First-principles data

Compound; Symmetry; Case; Functional; Remark; Result; experiment
CeIn2; Imma; -; r2SCAN; -; formation energy per atom -0.58 eV/atom; -
GaBi₂₅O₃₉; P1, #1; (0 1 1̄) surface plane; r2SCAN; -; E_surf 0.57 J/m2; -
ordered VOI₀.₅Br₀.₅; Pmm2, #25; -; r2SCAN+U+rVV10; -; "electric field gradient V_zz at I -20.8 ×10²¹ V/m²; (V_xx − V_yy)/V_zz at the I site 0.41; magnitude of the I quadrupole coupling constant 347 MHz; highest ν_NQR(I) 101 MHz; electric field gradient V_zz at Br -13.6 ×10²¹ V/m²; (V_xx − V_yy)/V_zz at the Br site 0.12"; -
Mg2FeTeO6; P1; -; r2SCAN+U; -; "number of electrons in occupied 2p states per O atom 5.2; occupied O 2p band center relative to the valence band maximum -4.07 eV"; -
Sb₂AsSe₂; C2/m, #12; -; ensemble Monte Carlo (on r2SCAN's valleys corrected by HSE06); -; "peak electron drift velocity 0.92 10⁷ cm/s; field strength at which the electron drift velocity rises to 90% of its maximum 19 kV/cm; MC-simulated electron mobility μ_n along the applied field 590 cm²/Vs; average electron velocity over the first 50 nm at 100 kV/cm 1.60 10⁷ cm/s"; -
MnW₈; I4/mmm, #139; -; r2SCAN; -; "mean atoms-in-molecules (AIM) basin volume for W 16.1 Å3; mean atoms-in-molecules (AIM) basin volume for Mn 11.6 Å3"; -
Zr₂P₂O₁₂Se; Pc, #7; -; the Bethe-Salpeter equation (on r2SCAN's bands); -; "Bethe-Salpeter binding energy E_b of the first singlet exciton 1.215 eV; offset above S_1 of the lowest singlet exciton that is not optically dark 62 meV"; -
Pr₅As₂O₁₀Cl; C2/m, #12; -; r2SCAN; -; "avg. Bader charge (Pr) 2.23 e; avg. Bader charge (As) 1.71 e; avg. Bader charge (O) -1.38 e; avg. Bader charge (Cl) -0.82 e"; -
MoYO₃; Pnma, #62; -; HSE06+D3; -; "maximum local moment m_max 1.53 μB; μ_0M_s 0.00 T; energy of the lowest non-ferromagnetic order relative to the ferromagnetic state -141 meV per magnetic atom"; -
Ga₃Fe₂Mn; Cmmm, #65; -; r2SCAN; -; total magnetic moment per atom 0.00 μB per atom; -
4H-germanium; P6₃/mmc, #194; (101̄0) surface plane, Ge-terminated, with 2 Ge beneath, from the bulk band edges; HSE06; -; surface IP 4.70 eV; Ge (phase not stated): surface ionisation energy = 4.8 eV (photothreshold)
trizinc diarsenate (Zn₃(AsO₄)₂); C2/c, #15; -; r2SCAN; -; "rigidity modulus 17.3 GPa; Young's modulus E 41.7 GPa; Poisson's ratio ν 0.21; D_calc 4.52 g/cc; bulk modulus 10.2 GPa; elastic anisotropy (universal index) 8.8"; Zn3(AsO4)2 (phase not stated): density = 4.913 g/cm³ (288 K)
Cs₂SbF₅; Cmcm, #63; -; r2SCAN; -; formation energy per atom -2.84 eV/atom; -
Sc₃YS₆; P2₁/m, #11; 600 K; r2SCAN; -; "single-grain lattice thermal conductivity κ_l (a axis, 100 nm grain) 1.0 W m⁻¹ K⁻¹; single-grain lattice thermal conductivity κ_l (b axis, 100 nm grain) 2.2 W m⁻¹ K⁻¹; c-axis lattice thermal conductivity of a single 100 nm grain 1.4 W m⁻¹ K⁻¹"; -
1L-MgPSe₃/1L-SnS₂; -; -; HSE06 with r2SCAN's spin-orbit shift; -; "computed energy gap of SnS₂ 2.46 eV; computed energy gap of MgPSe₃ 3.04 eV"; -
CuSc₃O; P4/mbm, #127; -; MACE-MPA-0 (machine-learned potential); -; formation energy per atom -1.39 eV/atom; -
Ga₃RhZr₃; Cmcm, #63; -; r2SCAN; -; ρλ product along the least favorable axis 22.4 ×10⁻¹⁶ Ω m²; -
β-SnNa; -; -; r2SCAN; -; total magnetic moment per atom 0.00 μB per atom; -
CuCdCl₄·4H₂O; P1̄, #2; -; r2SCAN+rVV10; without LO-TO splitting; highest Γ-point phonon frequency 3658 cm⁻¹; -
Cu in contact with AlGaSb₂(001); -; -; r2SCAN with HSE06 band edges; "this method failed a lab check: a barrier's change between two contacts on one III–V crystal; this method failed a lab check: a barrier's change between two nitrides or other such compounds on Si or Ge"; "barrier height Φ_Bn 0.443 eV; barrier height Φ_Bp 0.405 eV"; -
Sn₂ZnLa₂; C2/m, #12; -; HSE06; -; computed band gap with SOC 0.00 eV; -
C9H8BrNO2; P-1; -; r2SCAN+rVV10 shifted to the HSE06 gap; -; "589 nm refractive index along an indicatrix axis inclined at 4° to b 1.59; 589 nm refractive index along an indicatrix axis inclined at 37° to a 1.94; refractive index at 29° from [001] at a wavelength of 589 nm 2.83"; -
SrSnSb2; I4/mcm; -; r2SCAN+rVV10; -; "interband part of Im ε(ω) at a photon energy of 0.5 eV 0.75; interband part of Im ε(ω) at a photon energy of 0.75 eV 2.3; interband part of Im ε(ω) at a photon energy of 1 eV 5.8; interband part of Im ε(ω) at a photon energy of 1.25 eV 10; interband part of Im ε(ω) at a photon energy of 1.5 eV 12; interband part of Im ε(ω) at a photon energy of 2 eV 21"; -
Al₈Fe₄Zr; I4/mmm, #139; (1 1 0) surface plane, terminated by half a layer of Fe, with 2 Al beneath; r2SCAN; -; vacuum work function 4.23 eV; -